{"formula": "MgYZnGe2", "sg": "P3m1, #156", "xc": "MS-B86bl", "cell volume (5 atoms) [Å³]": 108.4}